DFT results

| Formula | Space group | Method | Remark | Result |
|---|---|---|---|---|
| BaSr2Zr3O9 | P4/mmm | AM05 | - | cell volume 214.8 Å³; number of atoms in the cell 15 |
| MgGe$_2$HfO$_5$ | P3m1 | rVV10 | - | unit cell volume 138.0 Å³; number of atoms in the cell 9 |
| SiGeC$_2$ | Pmn2$_1$ | N12 | - | unit cell volume 90.60 Å³; number of formula units Z 2 |
| magnesium titanium selenide (Mg$_6$TiSe$_8$) | Fm$\bar{3}$m | SevenNet-l3i5 (machine-learned potential) | - | cell volume V 1315 Å³; number of formula units Z 4 |
| ordered Sn$_{0.25}$Ge$_{0.125}$Si$_{0.625}$ | Amm2 | PET-MAD-S 1.6 (machine-learned potential) | - | cell volume 382.2 Å³; number of atoms in the cell 16 |
| TiMnPt$_2$ intermetallic | I4/mmm | HISS | - | volume of the conventional unit cell (Z = 2) 120.9 Å³ |
| zinc telluride (ZnTe) | Cmcm | MACE-MPA-0 (machine-learned potential) | - | unit cell volume (8 atoms) 193.4 Å³ |
| Ta$_2$Ru intermetallic | I4/mmm | DFT-PBEsol | - | cell volume V (Z = 2) 97.24 Å³ |
| Zn$_7$Al intermetallic | R$\bar{3}$m | DFT-r2SCAN | - | volume of the conventional unit cell (hexagonal axes) 351.1 Å³; number of atoms in the cell 24 |
| AlGaN2 | Pmn21 | DFT-r2SCAN | - | cell volume V 87.08 Å³; number of formula units Z 2; volume per atom 10.89 Å³ |
| ordered Ga$_{0.25}$Al$_{0.75}$N | P$\bar{4}$3m | DFT-PBE | - | conventional cell volume 87.91 Å³; number of atoms in the cell 8 |
| copper nickel indium antimonide (Cu$_3$Ni$_3$In$_2$Sb$_2$) | Pmm2 | DFT-PBEsol | - | volume of the unit cell (10 atoms) 159.4 Å³; volume per atom 15.94 Å³ |
| hexagonal MoP | - | PET-OMAD-S (machine-learned potential) | - | volume of the conventional unit cell (Z = 1) 28.15 Å³ |
| Ba$_3$Ca$_3$Se$_5$S | Cm | r²SCAN-L | - | volume of the unit cell (24 atoms) 725.2 Å³ |
| In4PAsSb2 | Pmm2 | r²SCANh | - | unit-cell volume (8 atoms) 245.5 Å³ |
| rutile SnO$_2$ | - | rigid-ion Morse (force field) | - | unit-cell volume 71.80 Å³; number of atoms in the cell 6; volume per atom 11.97 Å³ |
| cesium rubidium manganese fluoride (CsRb$_2$Mn$_3$F$_9$) | P6$_3$/mmc | PBE+U | - | unit cell volume (30 atoms) 511.5 Å³; volume per atom 17.05 Å³ |
| BaSrCa$_2$O$_2$S$_2$ | P3m1 | r²SCAN+D3(BJ) | - | unit cell volume (8 atoms) 194.3 Å³ |
| strontium calcium zinc fluoride (SrCaZn$_2$F$_8$) | I$\bar{4}$ | r²SCAN+rVV10 | - | volume of the conventional unit cell 318.7 Å³; number of atoms in the cell 24 |
| zinc gallium telluride (ZnGa$_2$Te$_4$) | P$\bar{4}$2m | DFT-PBEsol | - | unit cell volume (Z = 1) 206.1 Å³ |
| FeRu intermetallic | R$\bar{3}$m | AM05 | not the ground state | cell volume V (hexagonal axes, 6 atoms) 71.69 Å³; volume per atom 11.95 Å³ |
| scandium lead tin oxide (Sc$_2$PbSnO$_6$) | Pmm2 | LAK | - | volume of the unit cell (10 atoms) 165.8 Å³; volume per atom 16.58 Å³ |
| 2H-CuGaO2 | P63/mmc | DFT-PBEsol | - | cell volume 87.07 Å³; number of atoms in the cell 8; volume per atom 10.88 Å³ |
| Y$_3$Pd$_2$Ga intermetallic | P4/mmm | DFT-r2SCAN | - | cell volume V (Z = 1) 131.4 Å³ |
| barium iron gold nitride (Ba$_2$FeAuN) | P4/mmm | DFT-PBEsol | - | cell volume V (5 atoms) 113.3 Å³ |
| LiBiGeS4 | P4/nnc | r²SCAN+rVV10 | - | unit cell volume 630.3 Å³; number of atoms in the cell 28; volume per atom 22.51 Å³ |
| Pt$_2$Cu$_5$Ni intermetallic | I4/mmm | PET-OMAD-S (machine-learned potential) | - | unit cell volume 195.0 Å³; number of atoms in the cell 16 |
| Rb$_2$CaBr$_2$I$_2$ | I4/mmm | DFT-PBEsol | - | unit cell volume (Z = 2) 572.3 Å³ |
| HfZr2SnTe8 | Cm | PBE+D3(BJ) | - | cell volume (24 atoms) 704.9 Å³; volume per atom 29.37 Å³ |
| hcp Zr | - | DFT-PBE | - | unit cell volume 46.80 Å³; number of atoms in the cell 2 |
| TiNiAg intermetallic | I4mm | DFT-PBEsol | - | volume of the unit cell (6 atoms) 85.17 Å³; volume per atom 14.19 Å³ |
| Mn4HgPb | P-6m2 | SevenNet-0 (machine-learned potential) | - | unit cell volume 108.8 Å³; number of atoms in the cell 6 |